Ti2GeC (R-3m) by DFT (r2SCAN) → size of the Ge NMR quadrupolar coupling CQ 107 MHz, position of the highest-frequency peak in the germanium NQR spectrum 17.8 MHz, principal EFG component Vzz at the C site 0.11 ×10²¹ V/m², electric field gradient asymmetry η at the carbon nucleus 0.00
tetragonal Ba3CoN2F (P4/mmm) by DFT (r2SCAN) → size of the N NMR quadrupolar coupling CQ 1.02 MHz, position of the highest-frequency peak in the nitrogen NQR spectrum 0.765 MHz, principal EFG component Vzz at the F site -1.51 ×10²¹ V/m², electric field gradient asymmetry η at the fluorine nucleus 0.00
tetragonal strontium cobalt palladium germanide SrCoPdGe2 (I-4m2) by DFT (r2SCAN) → size of the Co NMR quadrupolar coupling CQ 9.93 MHz, position of the highest-frequency peak in the cobalt NQR spectrum 2.12 MHz, principal EFG component Vzz at the Pd site 2.50 ×10²¹ V/m², electric field gradient asymmetry η at the palladium nucleus 0.02, size of the Pd NMR quadrupolar coupling CQ 39.9 MHz, position of the highest-frequency peak in the palladium NQR spectrum 12.0 MHz
Ca8Pd2Zn (Cm) by DFT (r2SCAN) → size of the Zn NMR quadrupolar coupling CQ 3.35 MHz, position of the highest-frequency peak in the zinc NQR spectrum 0.977 MHz
orthorhombic Rb2HfSeS2 (Cmcm) by r²SCAN+rVV10 → size of the Hf NMR quadrupolar coupling CQ 1152 MHz, position of the highest-frequency peak in the hafnium NQR spectrum 242 MHz, principal EFG component Vzz at the Se site -3.00 ×10²¹ V/m², electric field gradient asymmetry η at the selenium nucleus 0.04, principal EFG component Vzz at the S site 0.22 ×10²¹ V/m², electric field gradient asymmetry η at the sulfur nucleus 0.51
tetragonal Sc6RuAl intermetallic (I4/mmm) by DFT (r2SCAN) → size of the Al NMR quadrupolar coupling CQ 3.25 MHz, position of the highest-frequency peak in the aluminum NQR spectrum 0.975 MHz
rhombohedral AlCmO3 (R-3c) by DFT (r2SCAN) → size of the O NMR quadrupolar coupling CQ 1.27 MHz, position of the highest-frequency peak in the oxygen NQR spectrum 0.358 MHz
Sr2CoRhO6 (C2/m) by r²SCAN+U → size of the Co NMR quadrupolar coupling CQ 123 MHz, position of the highest-frequency peak in the cobalt NQR spectrum 26.2 MHz, principal EFG component Vzz at the Rh site -4.47 ×10²¹ V/m², electric field gradient asymmetry η at the rhodium nucleus 0.05
tetragonal ScAl2Sn intermetallic (I4/mmm) by DFT (r2SCAN) → size of the Al NMR quadrupolar coupling CQ 0.712 MHz, position of the highest-frequency peak in the aluminum NQR spectrum 0.214 MHz, principal EFG component Vzz at the Sn site 23.7 ×10²¹ V/m², electric field gradient asymmetry η at the tin nucleus 0.00
monoclinic C26H20CoN10S2 (C2/m) by r²SCAN+rVV10 → size of the S NMR quadrupolar coupling CQ 35.8 MHz, position of the highest-frequency peak in the sulfur NQR spectrum 17.9 MHz
orthorhombic potassium copper magnesium chloride K2CuMgCl5 (Cmc2_1) by r²SCAN+rVV10 → size of the Mg NMR quadrupolar coupling CQ 4.01 MHz, position of the highest-frequency peak in the magnesium NQR spectrum 1.11 MHz
orthorhombic Sc3ON2 (Immm) by DFT (r2SCAN) → size of the N NMR quadrupolar coupling CQ 0.125 MHz, position of the highest-frequency peak in the nitrogen NQR spectrum 0.119 MHz
monoclinic Sr2Cu2TeO6Br2 (P2_1/c) by r²SCAN+U → size of the Cu NMR quadrupolar coupling CQ 78.8 MHz, position of the highest-frequency peak in the copper NQR spectrum 39.5 MHz, principal EFG component Vzz at the Te site 7.26 ×10²¹ V/m², electric field gradient asymmetry η at the tellurium nucleus 0.61, principal EFG component Vzz at the Br site 4.83 ×10²¹ V/m², electric field gradient asymmetry η at the bromine nucleus 0.64
cubic magnesium sulfide MgS2 (Pa-3) by DFT (r2SCAN) → size of the S NMR quadrupolar coupling CQ 44.0 MHz, position of the highest-frequency peak in the sulfur NQR spectrum 22.0 MHz
Na2SrBiH (P4/mmm) by r²SCAN+rVV10 → size of the Sr NMR quadrupolar coupling CQ 28.4 MHz, position of the highest-frequency peak in the strontium NQR spectrum 4.74 MHz, principal EFG component Vzz at the Bi site 28.7 ×10²¹ V/m², electric field gradient asymmetry η at the bismuth nucleus 0.00, size of the Bi NMR quadrupolar coupling CQ 293 MHz, position of the highest-frequency peak in the bismuth NQR spectrum 48.8 MHz
tetragonal CdGaBO4 (I-4) by DFT (r2SCAN) → size of the O NMR quadrupolar coupling CQ 4.75 MHz, position of the highest-frequency peak in the oxygen NQR spectrum 1.28 MHz
tetragonal Fr2CaI2Cl2 (I4/mmm) by r²SCAN+rVV10 → size of the Cl NMR quadrupolar coupling CQ 8.49 MHz, position of the highest-frequency peak in the chlorine NQR spectrum 4.27 MHz
tetragonal strontium aluminum germanide SrAlGe3 (I4mm) by DFT (r2SCAN) → size of the Al NMR quadrupolar coupling CQ 1.41 MHz, position of the highest-frequency peak in the aluminum NQR spectrum 0.422 MHz
monoclinic Zr2Au6In intermetallic (C2/m) by DFT (r2SCAN) → size of the In NMR quadrupolar coupling CQ 29.4 MHz, position of the highest-frequency peak in the indium NQR spectrum 4.71 MHz
tetragonal copper molybdenum fluoride CuMoF6 (I4/mmm) by r²SCAN+U → size of the Mo NMR quadrupolar coupling CQ 5.59 MHz, position of the highest-frequency peak in the molybdenum NQR spectrum 1.68 MHz
tetragonal strontium lanthanum aluminum nitride SrLa2AlN (P4/mmm) by r²SCAN+rVV10 → size of the La NMR quadrupolar coupling CQ 141 MHz, position of the highest-frequency peak in the lanthanum NQR spectrum 30.1 MHz, principal EFG component Vzz at the Al site 0.49 ×10²¹ V/m², electric field gradient asymmetry η at the aluminum nucleus 0.00, size of the Al NMR quadrupolar coupling CQ 1.73 MHz, position of the highest-frequency peak in the aluminum NQR spectrum 0.518 MHz
trigonal Hf2Ni6Ga intermetallic (P-3m1) by DFT (r2SCAN) → size of the Ni NMR quadrupolar coupling CQ 9.24 MHz, position of the highest-frequency peak in the nickel NQR spectrum 5.12 MHz, principal EFG component Vzz at the Ga site -5.85 ×10²¹ V/m², electric field gradient asymmetry η at the gallium nucleus 0.00, size of the Ga NMR quadrupolar coupling CQ 24.2 MHz, position of the highest-frequency peak in the gallium NQR spectrum 12.1 MHz
LaPdAl (P-62m) by DFT (r2SCAN) → size of the Al NMR quadrupolar coupling CQ 3.76 MHz, position of the highest-frequency peak in the aluminum NQR spectrum 1.10 MHz
hexagonal BaMg3Rh2 intermetallic (P6/mmm) by DFT (r2SCAN) → size of the Mg NMR quadrupolar coupling CQ 10.7 MHz, position of the highest-frequency peak in the magnesium NQR spectrum 3.18 MHz, principal EFG component Vzz at the Rh site 3.28 ×10²¹ V/m², electric field gradient asymmetry η at the rhodium nucleus 0.00
tetragonal Zr3Ru2Zn intermetallic (P4/mmm) by DFT (r2SCAN) → size of the Zn NMR quadrupolar coupling CQ 9.23 MHz, position of the highest-frequency peak in the zinc NQR spectrum 2.77 MHz
tetragonal Hf4VBi2 intermetallic (I4/mcm) by DFT (r2SCAN) → size of the V NMR quadrupolar coupling CQ 2.75 MHz, position of the highest-frequency peak in the vanadium NQR spectrum 0.589 MHz, principal EFG component Vzz at the Bi site 31.4 ×10²¹ V/m², electric field gradient asymmetry η at the bismuth nucleus 0.43, size of the Bi NMR quadrupolar coupling CQ 320 MHz, position of the highest-frequency peak in the bismuth NQR spectrum 52.6 MHz
CaGaIO6 (P-31c) by DFT (r2SCAN) → size of the Ga NMR quadrupolar coupling CQ 9.31 MHz, position of the highest-frequency peak in the gallium NQR spectrum 4.65 MHz, principal EFG component Vzz at the I site 1.83 ×10²¹ V/m², electric field gradient asymmetry η at the iodine nucleus 0.00, size of the I NMR quadrupolar coupling CQ 30.5 MHz, position of the highest-frequency peak in the iodine NQR spectrum 9.15 MHz
monoclinic Na3Bi(AsO4)(BO3) (P2_1/m) by DFT (r2SCAN) → size of the B NMR quadrupolar coupling CQ 3.00 MHz, position of the highest-frequency peak in the boron NQR spectrum 1.54 MHz, principal EFG component Vzz at the As site -3.90 ×10²¹ V/m², electric field gradient asymmetry η at the arsenic nucleus 0.45, size of the As NMR quadrupolar coupling CQ 29.3 MHz, position of the highest-frequency peak in the arsenic NQR spectrum 15.1 MHz
NpHBr2 (P63/mmc) by r²SCAN+rVV10 → size of the Br NMR quadrupolar coupling CQ 28.9 MHz, position of the highest-frequency peak in the bromine NQR spectrum 14.5 MHz
tetragonal NiCuIn4 intermetallic (I4/mcm) by DFT (r2SCAN) → size of the In NMR quadrupolar coupling CQ 260 MHz, position of the highest-frequency peak in the indium NQR spectrum 42.1 MHz
cubic Zn4B6O12S (I-43m) by DFT (r2SCAN) → size of the B NMR quadrupolar coupling CQ 0.137 MHz, position of the highest-frequency peak in the boron NQR spectrum 0.069 MHz, principal EFG component Vzz at the O site -9.61 ×10²¹ V/m², electric field gradient asymmetry η at the oxygen nucleus 0.82, size of the O NMR quadrupolar coupling CQ 5.95 MHz, position of the highest-frequency peak in the oxygen NQR spectrum 1.62 MHz
monoclinic ZrGa2Al3 intermetallic (C2/c) by DFT (r2SCAN) → size of the Ga NMR quadrupolar coupling CQ 24.0 MHz, position of the highest-frequency peak in the gallium NQR spectrum 13.1 MHz